## SbO(AsO4) (P212121)
r²SCAN results
elastic stiffness C11: 157 GPa
elastic stiffness C12: 41.0 GPa
elastic stiffness C13: 50.8 GPa
elastic stiffness C22: 76.3 GPa
elastic stiffness C23: 53.3 GPa
elastic stiffness C33: 105 GPa

## 2D heterostructure WSi2N4/HfNCl
HSE06 with r2SCAN's spin-orbit shift results
calculated bandgap of HfNCl: 3.373 eV
calculated bandgap of WSi2N4: 2.730 eV

## Fe2SBr2 (No. 36)
r2SCAN+rVV10 results
volume per atom: 24.1 Å³/atom

## SnP2O6F2 (P-3), sheet, 2 layers
rev-vdW-DF2 results
calculated Eg: 4.41 eV

## LiNbO3-type magnesium metastannate
r²SCAN results
one-dimensional rms displacement of Mg atoms at 0 K: 0.049 Å
one-dimensional rms displacement of Sn atoms at 0 K: 0.029 Å
one-dimensional rms displacement of O atoms at 0 K: 0.052 Å

## SrHfGe2O7 (No. 5)
r²SCAN results
elastic stiffness C44: 70.8 GPa
elastic stiffness C55: 81.3 GPa
elastic stiffness C66: 49.9 GPa
elastic stiffness C15: -4.6 GPa
elastic stiffness C25: 41.6 GPa
elastic stiffness C35: 25.2 GPa

## TiNb2WCo2 (I4mm), +3% biaxial strain in the (001) plane
r2SCAN+SOC results
calculated Eg: 0.00 eV

## Cs2NaScP2 (No. 72), T = 600 K
r2SCAN+rVV10 results
v_median of heat carriers along the axis of largest κ: 1.6 km/s
κ-weighted median phonon lifetime for transport along the most conductive direction: 2.6 ps

## Na2MnHf2Te6 (No. 12)
r2SCAN+rVV10 results
valence-band separation Ev1 − Ev2 within the VBM spin channel: 0.00 eV

## C1b MnNiSb
r²SCAN results
bulk modulus B0: 111 GPa

## PdPtF6 (No. 148)
PBEsol results
density of states within about 0.2 eV of the Fermi energy: 1.166 states/eV per atom

## HfTi2Co4Sn2Sb (No. 44), double counting: fixed, bands: r2scan, kelvin: 600
r2SCAN+DMFT at 600 K with a fixed double counting results
share of the density of states projected onto magnetic ions at the poorer gap edge in dynamical mean-field theory (0 if there is no gap or a wide band sets it): 0.00 %